* lithium indium aluminum telluride (Li3InAl2Te6) (space group I-4): r²SCAN unit cell volume 1499 Å³, number of formula units Z 4
* LiTaO3 (space group Cmcm): GGA-PBEsol volume of the conventional unit cell (Z = 4) 278.6 Å³
* LaY4Al5 intermetallic (space group P4/mmm): GGA-PBEsol volume of the conventional unit cell (Z = 1) 233.7 Å³, volume per atom 23.37 Å³
* lithium ytterbium arsenide (LiYbAs) (space group P6_3/mmc): GGA-PBE unit cell volume 119.9 Å³, number of formula units Z 2, volume per atom 19.99 Å³
* Rn (space group P6_3/mmc): rVV10 (remark: doubtful: two programs disagree under rVV10) conventional cell volume 117.5 Å³, number of atoms in the cell 2, volume per atom 58.77 Å³
* NbTa4 intermetallic (space group I4/mmm): MS-B86bl volume of the unit cell 177.7 Å³, number of atoms in the cell 10
* Co2FeAl intermetallic (space group I4/mmm): HSE volume of the conventional unit cell 91.86 Å³, number of atoms in the cell 8
* Cd2GeSe4 (space group I-4): GGA-PBEsol cell volume V (Z = 2) 363.5 Å³
* Eu2O2I (space group I4/mmm): GGA-PBE conventional cell volume 233.3 Å³, number of formula units Z 2
* TaPO5 (space group P4/nmm): MACE-MPA-0 (machine-learned potential) volume of the conventional unit cell 171.5 Å³, number of formula units Z 2, volume per atom 12.25 Å³
* Ca2AlGaSb2O10 (space group C2): GGA-PBEsol volume of the conventional unit cell 403.4 Å³, number of formula units Z 2
* strontium europium sulfide (SrEuS2) (space group R-3m): r²SCAN unit cell volume (hexagonal axes, 12 atoms) 319.0 Å³